First-principles data

Formula, Space group, Case, Theory, Remark, Result
cubic Sc6Si2C, Fm-3m, "point defect Hf_Sc, sublattice concentration 1/24", DFT (r2SCAN), -, lattice parameter a 8.754 Å; mean distance between the dopant and the closest atom 2.220 Å; atomic volume change ΔΩ/Ω_0 -0.239 %
SrAl2S4, I422, -, G0W0+BSE, -, n(589 nm) with excitonic effects 2.182
orthorhombic SrAgGe2, Pnma, -, DFT (r2SCAN), -, average volume per atom 23 Å3/atom
Zn4AsPI2, I-4, -, r2SCAN+rVV10, -, hole effective mass m_h* in the (001) plane 0.53 m_0; m_h* (∥ c) 0.76 m_0
triclinic Cu3ZnV4O14, P1, -, r2SCAN+U, -, formation energy of a surface O vacancy 2.56 eV
rhombohedral La2N, R-3m, -, r2SCAN+rVV10, "metallic, and in good metals electrons carry most of the heat", bulk/shear modulus ratio 2.86; P-wave velocity V_P 3.38 km s⁻¹; transverse sound velocity 1.65 km s⁻¹; average elastic wave velocity v_m 1.85 km s⁻¹; Debye characteristic temperature 186 K; glass limit of κ_lat 0.42 W m-1 K-1
trigonal MgZn5S4Se2, P3m1, -, AK13, -, hole effective mass m_h* harmonically averaged over directions 0.609 m_0
"Se-Ge-Si-P glass (16 at.% Ge, 11 at.% Si and 6 at.% P, balance Se)", -, -, r2SCAN+rVV10, a learned potential made the glass, mass density ρ_m 3.707 g/cc; Young's modulus 12.282 GPa; average coordination number Z 2.593; average bond length d_avg 2.336 Å; formation energy per atom (E_form) -0.229 eV atom⁻¹